First-principles data

When Mn2Ni9Al in P4/mmm is calculated with r2SCAN meta-GGA, the abs(C_Q) for Al is 0.280 MHz and the frequency of the uppermost Al NQR line is 0.084 MHz.
When NaScCrCl6 in C2/c is calculated with r2SCAN+U+rVV10, the abs(C_Q) for Sc is 8.59 MHz, the frequency of the uppermost Sc NQR line is 1.84 MHz, the electric field gradient V_zz at Cr is -8.18 ×10²¹ V/m², the quadrupole asymmetry parameter for chromium is 0.04, the abs(C_Q) for Cr is 29.7 MHz and the frequency of the uppermost Cr NQR line is 14.8 MHz.
When ScMn2GeC in Cmcm is calculated with r2SCAN meta-GGA, the abs(C_Q) for Mn is 50.4 MHz, the frequency of the uppermost Mn NQR line is 13.5 MHz, the electric field gradient V_zz at Ge is -9.20 ×10²¹ V/m², the quadrupole asymmetry parameter for germanium is 0.17, the abs(C_Q) for Ge is 43.6 MHz and the frequency of the uppermost Ge NQR line is 7.25 MHz.
When Rb2ZrW3O12 in R-3m is calculated with r2SCAN meta-GGA, the abs(C_Q) for Zr is 6.08 MHz, the frequency of the uppermost Zr NQR line is 1.82 MHz, the electric field gradient V_zz at W is -26.5 ×10²¹ V/m² and the quadrupole asymmetry parameter for tungsten is 0.31.
We ran r2SCAN meta-GGA on auerbakhite (Tl2MnAs2S5) and found that its abs(C_Q) for As is 144 MHz and its frequency of the uppermost As NQR line is 72.9 MHz.
When KNbS4 in C2/c is calculated with r2SCAN+rVV10, the abs(C_Q) for Nb is 59.0 MHz and the frequency of the uppermost Nb NQR line is 9.08 MHz.
We ran r2SCAN+rVV10 on YTeS in Immm and found that its abs(C_Q) for S is 3.48 MHz and its frequency of the uppermost S NQR line is 1.90 MHz.
When KCu2VS4 in Ama2 is calculated with r2SCAN meta-GGA, the abs(C_Q) for V is 0.690 MHz and the frequency of the uppermost V NQR line is 0.144 MHz.
We ran r2SCAN meta-GGA on NbAuZn in I4mm and found that its abs(C_Q) for Zn is 2.77 MHz and its frequency of the uppermost Zn NQR line is 0.830 MHz.
We ran r2SCAN meta-GGA on gamma-TiCu in P4/nmm and found that its abs(C_Q) for Cu is 5.27 MHz and its frequency of the uppermost Cu NQR line is 2.64 MHz.
When Cs6BaBr8 in R-3 is calculated with r2SCAN+rVV10, the abs(C_Q) for Ba is 4.16 MHz and the frequency of the uppermost Ba NQR line is 2.08 MHz.
We ran r2SCAN meta-GGA on Eu2YbCoC4 in C2/m and found that its abs(C_Q) for Co is 127 MHz and its frequency of the uppermost Co NQR line is 26.3 MHz.
We ran r2SCAN+rVV10 on Y6BiSb2Se3 in C2/m and found that its abs(C_Q) for Sb is 31.1 MHz and its frequency of the uppermost Sb NQR line is 9.34 MHz.
When La2Ag6Ga3 in P-62m is calculated with r2SCAN meta-GGA, the abs(C_Q) for Ga is 7.41 MHz and the frequency of the uppermost Ga NQR line is 3.82 MHz.
We ran r2SCAN+U on AcFeSbO6 in P-31c and found that its abs(C_Q) for Sb is 87.8 MHz, its frequency of the uppermost Sb NQR line is 24.8 MHz, its electric field gradient V_zz at O is -7.73 ×10²¹ V/m², its quadrupole asymmetry parameter for oxygen is 0.84, its abs(C_Q) for O is 4.79 MHz and its frequency of the uppermost O NQR line is 1.30 MHz.
When Ca2MnAlS5 in Cmc21 is calculated with r2SCAN meta-GGA, the abs(C_Q) for Al is 5.09 MHz and the frequency of the uppermost Al NQR line is 1.39 MHz.
We ran r2SCAN meta-GGA on Y5Ga2Sb in I4/mcm and found that its abs(C_Q) for Sb is 73.5 MHz and its frequency of the uppermost Sb NQR line is 22.0 MHz.
We ran r2SCAN meta-GGA on K3GdGe3O8(OH)2 in Pnma and found that its abs(C_Q) for H is 0.184 MHz and its frequency of the uppermost H NQR line is 0.143 MHz.
When TiTaGeC in P-6m2 is calculated with r2SCAN meta-GGA, the abs(C_Q) for Ta is 369 MHz, the frequency of the uppermost Ta NQR line is 79.1 MHz, the electric field gradient V_zz at C is 0.14 ×10²¹ V/m² and the quadrupole asymmetry parameter for carbon is 0.00.
We ran r2SCAN meta-GGA on Sr2CuZn3Sn4 in P-4m2 and found that its abs(C_Q) for Cu is 7.41 MHz and its frequency of the uppermost Cu NQR line is 3.71 MHz.
We ran r2SCAN+rVV10 on BiScSe3 in P21/m and found that its abs(C_Q) for Sc is 3.04 MHz and its frequency of the uppermost Sc NQR line is 0.607 MHz.
When Ti5Sb3S in P63/mcm is calculated with r2SCAN meta-GGA, the abs(C_Q) for S is 3.19 MHz and the frequency of the uppermost S NQR line is 1.59 MHz.
We ran r2SCAN meta-GGA on Zr2AuZn2 in P4/mbm and found that its abs(C_Q) for Zn is 5.97 MHz and its frequency of the uppermost Zn NQR line is 1.69 MHz.
We ran r2SCAN meta-GGA on RbIO3 in R3m and found that its abs(C_Q) for I is 882 MHz, its frequency of the uppermost I NQR line is 265 MHz, its electric field gradient V_zz at O is 14.1 ×10²¹ V/m², its quadrupole asymmetry parameter for oxygen is 0.07, its abs(C_Q) for O is 8.72 MHz and its frequency of the uppermost O NQR line is 2.61 MHz.
We ran r2SCAN meta-GGA on LaInGe in Cmcm and found that its abs(C_Q) for In is 259 MHz, its frequency of the uppermost In NQR line is 42.9 MHz, its electric field gradient V_zz at Ge is -5.73 ×10²¹ V/m², its quadrupole asymmetry parameter for germanium is 0.48, its abs(C_Q) for Ge is 27.2 MHz and its frequency of the uppermost Ge NQR line is 4.44 MHz.
We ran r2SCAN meta-GGA on NaNbSe2 in P63/mmc and found that its abs(C_Q) for Nb is 30.9 MHz, its frequency of the uppermost Nb NQR line is 5.15 MHz, its electric field gradient V_zz at Se is -2.83 ×10²¹ V/m² and its quadrupole asymmetry parameter for selenium is 0.00.
We ran r2SCAN+rVV10 on Eu4Sb2O in I4/mmm and found that its abs(C_Q) for O is 2.43 MHz and its frequency of the uppermost O NQR line is 0.730 MHz.
We ran r2SCAN meta-GGA on BaMg2ZnSi in I4mm and found that its abs(C_Q) for Mg is 4.81 MHz, its frequency of the uppermost Mg NQR line is 1.42 MHz, its electric field gradient V_zz at Zn is -4.39 ×10²¹ V/m², its quadrupole asymmetry parameter for zinc is 0.00, its abs(C_Q) for Zn is 13.0 MHz and its frequency of the uppermost Zn NQR line is 3.89 MHz.
We ran r2SCAN+rVV10 on Gd5CoSb2 in Pnma and found that its abs(C_Q) for Sb is 53.4 MHz and its frequency of the uppermost Sb NQR line is 14.2 MHz.
We ran r2SCAN meta-GGA on Sr2Rh3ZnSb4 in P-4m2 and found that its abs(C_Q) for Zn is 3.95 MHz and its frequency of the uppermost Zn NQR line is 1.18 MHz.
When MgPdPtZn in I-4m2 is calculated with r2SCAN meta-GGA, the abs(C_Q) for Pd is 97.7 MHz, the frequency of the uppermost Pd NQR line is 29.3 MHz, the electric field gradient V_zz at Zn is -1.84 ×10²¹ V/m², the quadrupole asymmetry parameter for zinc is 0.00, the abs(C_Q) for Zn is 5.41 MHz and the frequency of the uppermost Zn NQR line is 1.62 MHz.
We ran r2SCAN meta-GGA on Sc3Ru2Pd in P4/mmm and found that its abs(C_Q) for Pd is 96.3 MHz and its frequency of the uppermost Pd NQR line is 28.9 MHz.